First-principles data

La<sub>3</sub>NiAu intermetallic in #12 was studied in r2SCAN, where its NN Ni–Ni separation equals 2.68 Å, its shortest La–Ni distance equals 2.76 Å and its shortest La–Au distance equals 3.11 Å.
Within r²SCAN+rVV10, RbBi<sub>2</sub> intermetallic in #194 is found to have a net magnetization of 0.00 μB/atom.
Within r²SCAN+U+rVV10, K<sub>3</sub>NaCr<sub>2</sub>Cl<sub>9</sub> (potassium sodium chromium chloride) in #164 is found to have an electric field gradient V<sub>zz</sub> at Na of -0.31 ×10²¹ V/m², a sodium electric field gradient (EFG) asymmetry parameter of 0.29, a Na quadrupolar coupling constant C<sub>Q</sub> (absolute value) of 0.784 MHz, a frequency of the uppermost Na NQR line of 0.398 MHz, an electric field gradient V<sub>zz</sub> at Cr of -5.53 ×10²¹ V/m² and a chromium electric field gradient (EFG) asymmetry parameter of 0.02.
Tl5MnBr8 in C2 was studied in r²SCAN+U+rVV10, where its effective mass of electrons equals 4.70 m_e.
Lu2O2Se in P63/mmc was studied in HSE06, where its theoretical energy gap equals 2.98 eV.
NiBa<sub>3</sub>ON<sub>2</sub> in #123 was studied in r2SCAN, where its theoretical energy gap equals 1.06 eV.
TbPo in Fm-3m was studied in r2SCAN, where its net magnetization equals 2.89 μB/atom.
Within HSE06, Mg<sub>2</sub>NbPt<sub>3</sub>Sb<sub>3</sub> (magnesium niobium platinum antimonide) in #9 is found to have a theoretical energy gap of 0.76 eV.
Zn<sub>4</sub>Hg<sub>2</sub>S<sub>3</sub>Se<sub>3</sub> in #156 was studied in PBEsol, where its lowest Γ-point phonon frequency excluding acoustic modes (imaginary reported as negative) equals 21.63 1/cm.
Br<sub>Se</sub> in CoPSe in #61 (in the growth environment that most promotes this defect) was studied in r²SCAN with HSE06 band edges (remark: further charges may be stable), where its E<sub>f</sub>(q = +1, E<sub>F</sub> = E<sub>VBM</sub>) equals 1.02 eV and its E<sub>f</sub>(q = 0, E<sub>F</sub> = E<sub>VBM</sub>) equals 2.45 eV.
SrCo4O8 in C2/m was studied in r²SCAN+U, where its modulus of elasticity in shear equals 53.5 GPa, its Young's modulus E equals 137 GPa, its Poisson coefficient equals 0.28, its density equals 4.68 g/cm³, its K equals 93.5 GPa and its elastic anisotropy index Aᵁ equals 3.0.
Within r2SCAN, the (110) face of filled skutterudite Pt<sub>4</sub>LaGe<sub>12</sub> (2 Ge termination above Pt<sub>2</sub>Ge<sub>2</sub>) is found to have an E<sub>vac</sub> − E<sub>F</sub> of 4.62 eV.
Within r2SCAN, Fe<sub>4</sub>Rh<sub>3</sub>Pt<sub>2</sub> intermetallic in #12 is found to have a shortest Fe–Rh distance of 2.52 Å, a NN Fe–Fe separation of 2.53 Å and a shortest Fe–Pt distance of 2.60 Å.
Within r²SCAN+rVV10, C<sub>4</sub>H<sub>6</sub>FO<sub>6</sub>Tb in #12 is found to have a 5d orbital population per Tb atom (occupied states) of 1.1, a Tb 5d-band center vs. VBM (occupied states) of -3.59 eV, a 1s orbital population per H atom (occupied states) of 0.6, a H 1s-band center vs. VBM (occupied states) of -5.19 eV, a 2p orbital population per C atom (occupied states) of 2.3 and a C 2p-band center vs. VBM (occupied states) of -5.22 eV.
Rb3UNp3Se8 in R-3m was studied in HSE06, where its theoretical direct band gap equals 1.83 eV.
Within r²SCAN+rVV10, CdIn intermetallic in #166 is found to have a modulus of elasticity in shear of 17 GPa and a Young's modulus E of 45 GPa.
Sn<sub>2</sub>Sb<sub>2</sub>O<sub>4</sub>ICl in #38 was studied in MACE-MPA-0 (machine-learned potential), where its cell volume per atom equals 20.9 A^3/atom.
Ag<sub>8</sub>V<sub>7</sub>TcF<sub>48</sub> (silver vanadium technetium fluoride) in #2 was studied in r2SCAN, where its E<sub>f</sub> equals -2.50 eV/atom.
CuAlBr<sub>4</sub> (copper aluminum bromide) in #112 was studied in r²SCAN + SOC, where its valence-band spin splitting Δ<sub>v</sub> equals 0.00 meV and its CB spin splitting equals 0.00 meV.
BaMoO4Cl in C2/m was studied in r²SCAN+rVV10, where its electron effective mass in a direction tilted 3 degrees from the c axis equals 6.2 m_e and its electron effective mass along b equals 34 m_e.
Within PBEsol, TaRh<sub>2</sub>Al<sub>3</sub> intermetallic in #99 (keeping the TaAg<sub>2</sub>Al<sub>3</sub> lattice) (remark: doubtful: a control may not isolate what it is meant to, or may not be quite as described) is found to have a c-axis resistivity scaling figure of merit (ρ<sub>0λ</sub>) of 14.24 10⁻¹⁶ Ω m².
Nb<sub>7</sub>S<sub>12</sub> (niobium sulfide) in #12 was studied in r²SCAN+rVV10, where its cell volume per atom equals 18.8 A^3/atom.
Within r2SCAN, MgAl<sub>2</sub>Ge<sub>2</sub> (magnesium aluminum germanide) in #164 is found to have an electronic density of states at the Fermi level N(E<sub>F</sub>) of 0.091 per eV per atom.
Within r²SCAN+rVV10, KSrInBr6 in P-31c is found to have an electric field gradient V<sub>zz</sub> at K of 0.078 ×10²¹ V/m², a potassium electric field gradient (EFG) asymmetry parameter of 0.00, a K quadrupolar coupling constant C<sub>Q</sub> (absolute value) of 0.114 MHz, a frequency of the uppermost K NQR line of 0.057 MHz, an electric field gradient V<sub>zz</sub> at Sr of 2.46 ×10²¹ V/m² and a strontium electric field gradient (EFG) asymmetry parameter of 0.00.